Simulation summary

With r²SCAN, we obtain for HfTi₃Mo₄N₄ (space group #107) a unit cell volume (24 atoms) of 292.1 Å³.
With r2SCAN+U, we obtain for SrCoF₄ (space group #88) a unit cell volume of 343.9 Å³, a number of atoms in the cell of 24 and a volume per atom of 14.33 Å³.
With PET-OMat-S (machine-learned potential), we obtain for Mn₂SSe (space group #156) (remark: not the ground state) a unit cell volume of 97.16 Å³, a number of atoms in the cell of 4 and a volume per atom of 24.29 Å³.
With PBE+D3(BJ), we obtain for CaBi2SnO6 (space group R-3) a unit cell volume (hexagonal axes) of 459.5 Å³ and a number of formula units Z of 3.
Calculations on Si₃C₂Ge (space group #119) with PET-OMAD-S (machine-learned potential) yield a unit cell volume of 158.3 Å³, a number of formula units Z of 2 and a volume per atom of 13.20 Å³.
Calculations on AlH₃ (space group #167) with SCAN yield a unit cell volume (hexagonal axes) of 198.0 Å³ and a number of formula units Z of 6.
Calculations on Ti₃ZnIn₂ (space group #123) with r²SCAN yield a unit cell volume (Z = 1) of 107.4 Å³ and a volume per atom of 17.90 Å³.
With HSE, we obtain for YInN₂ (space group #62) a unit cell volume of 252.5 Å³ and a number of atoms in the cell of 16.
With vdW-DF-C09, we obtain for HgSbP (space group R3m) a unit cell volume (hexagonal axes, 9 atoms) of 215.4 Å³.
Calculations on Sr₆Si₂SO (space group #12) with MACE-MPA-0 (machine-learned potential) yield a unit cell volume of 590.4 Å³ and a number of formula units Z of 2.
With HSE, we obtain for Al₂SeSTe (space group #9) a unit cell volume of 544.8 Å³, a number of atoms in the cell of 20 and a volume per atom of 27.24 Å³.
Calculations on Pt₂Si (space group #189) with MACE-MPA-0 (machine-learned potential) yield a unit cell volume (Z = 3) of 133.3 Å³.
With r²SCAN, we obtain for LaSc₃S₆ (space group #44) a unit cell volume (20 atoms) of 448.8 Å³.
With r²SCAN, we obtain for Ti5VC3 (space group C2/m) a unit cell volume (Z = 4) of 459.4 Å³.
Calculations on Hg₅SSe₂Te₂ (space group #160) with PET-MAD-S 1.6 (machine-learned potential) yield a unit cell volume (hexagonal axes) of 938.6 Å³ and a number of atoms in the cell of 30.
Calculations on InCu (space group #51) with HSE12 yield a unit cell volume of 70.11 Å³ and a number of formula units Z of 2.
Calculations on PdGa2Si2 (space group P-3m1) with PET-OMAD-S (machine-learned potential) yield a unit cell volume (Z = 1) of 85.97 Å³ and a volume per atom of 17.19 Å³.
Calculations on MgZn₅S₅Se (space group #156) with PET-MAD-S 1.6 (machine-learned potential) yield a unit cell volume (Z = 1) of 247.2 Å³.
With GGA-PBEsol, we obtain for ZnGeN₂ (space group #156) a unit cell volume (4 atoms) of 46.09 Å³.
With B3LYP, we obtain for RbAuCl₄ (space group #15) a unit cell volume (Z = 4) of 815.0 Å³.
Calculations on pre-perovskite PbTiO₃ (space group #87) with GGA-PBEsol yield a unit cell volume of 578.9 Å³ and a number of formula units Z of 8.
With GGA-PBE, we obtain for Nb₃CN₂ (space group #71) a unit cell volume (12 atoms) of 131.9 Å³ and a volume per atom of 10.99 Å³.
With GGA-PBEsol, we obtain for rock-salt CrC a unit cell volume of 65.81 Å³ and a number of atoms in the cell of 8.
With HSE, we obtain for Ca₄DyO₅ (space group #87) a unit cell volume (20 atoms) of 274.2 Å³ and a volume per atom of 13.71 Å³.